Calculated properties

- Be2Y2SiO7 [P-421m]: LDA unit cell volume (24 atoms) 242.9 Å³
- Cs2NaCmCl6 [Fm-3m]: r2SCAN+rVV10 unit cell volume (40 atoms) 1242 Å³, volume per atom 31.05 Å³
- marcasite-type RuAs2 [Pnnm]: WC unit cell volume 101.8 Å³, number of atoms in the cell 6
- Cd17K2 [R-3m]: GGA-PBEsol unit cell volume (hexagonal axes, 57 atoms) 1325 Å³
- SiI3 [R-3]: r2SCAN+D4 unit cell volume (hexagonal axes, 24 atoms) 1019 Å³, volume per atom 42.45 Å³
- OsCaNa2O6 [P21/c]: r²SCAN unit cell volume 252.0 Å³, number of formula units Z 2
- VNa2AgSe4 [I-42m]: GGA-PBEsol unit cell volume (16 atoms) 382.3 Å³
- Tl3LiO2 [C2/m]: r2SCAN+rVV10 unit cell volume (24 atoms) 465.6 Å³